Computed values

Compound & Symmetry & Theory & Result \\
\hline
La2FeGeO6 & P-1 & r2SCAN+U & root mean square displacement (RMSD) of Ge along the crystallographic a axis at 298 K 0.058 Å; u$_{rms}$(Ge) along b at 298 K 0.058 Å; root mean square atomic displacement (Ge, ∥ c, 298 K) 0.059 Å; root mean square displacement (RMSD) of O along the crystallographic a axis at 298 K 0.099 Å; u$_{rms}$(O) along b at 298 K 0.098 Å; root mean square atomic displacement (O, ∥ c, 298 K) 0.100 Å \\
Au3ScO6 & P-1 & DFT-r2SCAN & root mean square displacement (RMSD) of O along the crystallographic a axis at 298 K 0.114 Å; u$_{rms}$(O) along b at 298 K 0.097 Å; root mean square atomic displacement (O, ∥ c, 298 K) 0.092 Å \\
Cu$_3$AsSe$_3$S & Cm, no. 8 & DFT-r2SCAN & root mean square displacement (RMSD) of Cu along the crystallographic a axis at 298 K 0.128 Å; u$_{rms}$(Cu) along b at 298 K 0.125 Å; root mean square atomic displacement (Cu, ∥ c, 298 K) 0.128 Å; root mean square displacement (RMSD) of As along the crystallographic a axis at 298 K 0.096 Å; u$_{rms}$(As) along b at 298 K 0.092 Å; root mean square atomic displacement (As, ∥ c, 298 K) 0.094 Å \\
VMnMgS$_4$ & Imm2, no. 44 & DFT-r2SCAN & root mean square displacement (RMSD) of V along the crystallographic a axis at 298 K 0.087 Å; u$_{rms}$(V) along b at 298 K 0.091 Å; root mean square atomic displacement (V, ∥ c, 298 K) 0.093 Å; root mean square displacement (RMSD) of S along the crystallographic a axis at 298 K 0.095 Å; u$_{rms}$(S) along b at 298 K 0.098 Å; root mean square atomic displacement (S, ∥ c, 298 K) 0.103 Å \\
Cr$_2$Cs$_6$O$_7$ & P2$_1$/c, no. 14 & r2SCAN+U & root mean square displacement (RMSD) of O along the crystallographic a axis at 298 K 0.153 Å; u$_{rms}$(O) along b at 298 K 0.139 Å; root mean square atomic displacement (O, ∥ c, 298 K) 0.162 Å \\
TaTiFeO$_6$ & P4$_2$nm, no. 102 & r2SCAN+U & root mean square atomic displacement (Fe, ∥ c, 298 K) 0.059 Å; Fe RMS displacement ⊥ c at 298 K 0.071 Å; root mean square atomic displacement (Ti, ∥ c, 298 K) 0.067 Å; Ti RMS displacement ⊥ c at 298 K 0.084 Å; root mean square atomic displacement (Ta, ∥ c, 298 K) 0.061 Å; Ta RMS displacement ⊥ c at 298 K 0.073 Å \\
Hf$_7$CeO$_{16}$ & P-1, no. 2 & DFT-r2SCAN & root mean square displacement (RMSD) of Ce along the crystallographic a axis at 298 K 0.055 Å; u$_{rms}$(Ce) along b at 298 K 0.054 Å; root mean square atomic displacement (Ce, ∥ c, 298 K) 0.060 Å; root mean square displacement (RMSD) of Hf along the crystallographic a axis at 298 K 0.054 Å; u$_{rms}$(Hf) along b at 298 K 0.055 Å; root mean square atomic displacement (Hf, ∥ c, 298 K) 0.054 Å \\
NaCsTe & P4/nmm, no. 129 & r2SCAN+rVV10 & root mean square atomic displacement (Cs, ∥ c, 298 K) 0.173 Å; Cs RMS displacement ⊥ c at 298 K 0.169 Å; root mean square atomic displacement (Na, ∥ c, 298 K) 0.166 Å; Na RMS displacement ⊥ c at 298 K 0.156 Å; root mean square atomic displacement (Te, ∥ c, 298 K) 0.153 Å; Te RMS displacement ⊥ c at 298 K 0.137 Å \\